| formula | space group | method | remark | result |
|---|---|---|---|---|
| SrCuGe | P-6m2, #187 | r2SCAN | - | volume of the unit cell (Z = 1) 69.99 Å³ |
| Ca2Ag2SiO5 | C2/m, #12 | r2SCAN | - | volume of the unit cell 593.6 Å³; number of formula units Z 4; volume per atom 14.84 Å³ |
| rhombohedral BaTiO3 | R3m | PET-OMat-S+D3(BJ) (machine-learned potential) | - | volume of the unit cell (hexagonal axes) 197.2 Å³; number of formula units Z 3 |
| anatase-type ZrO2 | I4_1/amd, #141 | PBE | - | volume of the unit cell (Z = 4) 174.9 Å³; volume per atom 14.57 Å³ |
| rocksalt CaTe | Fm-3m, #225 | PBE+D3 | - | volume of the unit cell (Z = 4) 254.2 Å³ |
| Y5Pt3Hg2Pb5 | I-4m2, #119 | r2SCAN | - | volume of the unit cell (30 atoms) 788.4 Å³ |
| RbCeAgSe3 | Cmcm, #63 | r2SCAN+rVV10 | - | volume of the unit cell 685.9 Å³; number of formula units Z 4 |
| Sr6TiSi5O18 | C2, #5 | r2SCAN+rVV10 | - | volume of the unit cell (60 atoms) 901.8 Å³ |
| Cr2Co5Ir | I4/mmm, #139 | PBEsol | doubtful | volume of the unit cell 174.7 Å³; number of atoms in the cell 16 |
| W2PtAl3 | R-3m, #166 | PBEsol | - | volume of the unit cell (hexagonal axes) 261.4 Å³; number of atoms in the cell 18; volume per atom 14.52 Å³ |
| La2Pd6Al | R-3m | PET-OMat-S (machine-learned potential) | - | volume of the unit cell (hexagonal axes) 525.1 Å³; number of formula units Z 3 |
| Y6MgCu2 | Immm | r2SCAN | - | volume of the unit cell 971.3 Å³; number of atoms in the cell 36 |